Calculated properties

compound	symmetry	method	result
orthorhombic Ga3CuMg2	Pmm2, No. 25	DFT (PBEsol)	unit-cell volume 101.1 Å³; number of atoms in the cell 6
tetragonal Fe2NaAs2	I4/mmm, No. 139	DFT (r2SCAN)	unit cell volume 194.0 Å³; number of atoms in the cell 10; volume per atom 19.40 Å³
monoclinic Cu2Rh	C2/m, No. 12	DFT (LDA)	volume of the conventional unit cell (Z = 4) 142.6 Å³
rhombohedral manganese disulfide	R-3m, No. 166	rVV10	unit-cell volume (hexagonal axes) 168.2 Å³; number of atoms in the cell 9
Ca3Co2Ge3O12	Ia-3d	r2SCAN+U	volume of the unit cell 1861 Å³; number of formula units Z 8
tetragonal BeSi4As2	I41/amd, No. 141	DFT (r2SCAN)	volume of the unit cell (28 atoms) 545.7 Å³
CsNaLiP	R3m	B3PW91	cell volume V (hexagonal axes, Z = 3) 373.6 Å³
tetragonal gadolinium vanadate	I41/a, No. 88	DFT (r2SCAN)	volume of the unit cell 292.4 Å³; number of atoms in the cell 24
tetragonal indium	I4/mmm, No. 139	WC	unit cell volume (2 atoms) 51.06 Å³
Be5Hf	P6/mmm	rMS-RPBEl	volume of the conventional unit cell 61.86 Å³; number of formula units Z 1; volume per atom 10.31 Å³
orthorhombic Cu8GeS6	Pmn21, No. 31	r2SCAN+rVV10	unit-cell volume 465.6 Å³; number of atoms in the cell 30
monoclinic PdPtTi2Si4	Pm, No. 6	TPSS	unit cell volume (Z = 1) 122.0 Å³; volume per atom 15.26 Å³
tetragonal BST50	P4/mmm, No. 123	WC	unit cell volume 121.9 Å³; number of atoms in the cell 10
IrWO5	I4mm	DFT (PBEsol)	unit cell volume 239.1 Å³; number of formula units Z 2; volume per atom 17.08 Å³
hexagonal MoWSe4	P-6m2, No. 187	GFN1-xTB (tight binding)	conventional cell volume 116.1 Å³; number of formula units Z 1; volume per atom 19.35 Å³
monoclinic ZnNa2O2	P21/c, No. 14	hybrid DFT (HSE06)	conventional cell volume 262.0 Å³; number of formula units Z 4; volume per atom 13.10 Å³